Cr₂Ti₂C₃N in R3̄m was studied in r2SCAN-L, where its calculated band-gap energy equals 0.00 eV.
Within r²SCAN, ZrMgO₃ in R3c (at 300 K) is found to have a phonon thermal conductivity of 11 W/(m K), an isotopically pure lattice thermal conductivity of 11 W/(m K), a polycrystalline lattice thermal conductivity (100 nm grain size) of 6.3 W/(m K), a lattice heat diffusivity of 3.9 mm²/s, an isochoric heat capacity per unit volume of 2.74 MJ/(m³ K) and a Cv-weighted anharmonic phonon linewidth as % of frequency of 1.5.
ZnFeMn₆N₂ in P4/mmm was studied in r²SCAN, where its atomic volume equals 12.2 Å3/atom.
TaTiGaO₆ in P4₂nm was studied in r²SCAN, where its minimum Ti–O interatomic distance equals 1.96 Å, its minimum Ga–O interatomic distance equals 1.97 Å and its minimum Ta–O interatomic distance equals 1.98 Å.
Within r²SCAN, TaCoB3 in Cmcm is found to have a shear elastic modulus of 214 GPa, a Young's modulus of elasticity of 523 GPa, a Poisson ratio (ν) of 0.22, a mass per unit volume of 10.5 g/cc, a modulus of hydrostatic compression of 313 GPa and a universal anisotropy index A^U of 0.06.
Within r2SCAN+rVV10, Ca₂TeI₂ in P3̄m1 is found to have a hull distance of 2 meV atom⁻¹, a cohesive energy of 3.85 eV per atom, a mass per unit volume of 4.14 g/cc and a ΔHf (incl. SOC) of -1.863 eV per atom.
The (111) surface of A15 Mo3Sn in Pm-3n (ending in half a plane of Sn over 3 Mo) was studied in r²SCAN, where its isotropic part of the surface stress tensor (positive for tension) equals 2.3 N/m.
Within AM05, Al2In2P2AsSb in P1 is found to have a calculated band-gap energy of 0.83 eV.
Within r2SCAN with HSE06 band edges, Sm_Na in CuNa₂H₃ in Cmce (site 8f at 0 0.05 0.15) is found to have a ZPL energy for electron capture by the +2 charge state of 1.86 eV, a lattice relaxation energy for electron capture by the +2 charge state of 0.71 eV, an avg. phonon energy (e⁻ capture at q = +2) of 52 meV, a configuration-coordinate crossing-point barrier for electron capture by the +2 charge state of 0.47 eV, a PL band maximum ħω_max for radiative capture of a CBM electron in charge state +2 of 1.15 eV and an emission bandwidth at room temperature for electron capture by a center of charge +2 of 0.52 eV.
Within r²SCAN, Zn₂PdSr₂ in Amm2 is found to have a number of 4d electrons per palladium atom in filled states of 9.7, a band center ε_4d − EF of occupied Pd states of -2.96 eV, a number of 3d electrons per zinc atom in filled states of 10 and a band center ε_3d − EF of occupied Zn states of -7.37 eV.
IrCa₃Sr in C2/m was studied in r²SCAN, where its minimum Ca–Ir interatomic distance equals 2.80 Å and its minimum Sr–Ir interatomic distance equals 2.94 Å.
Within r²SCAN, ZnCu₃Sr₂ in Fmmm is found to have a DOS at EF of 0.51 per eV per atom.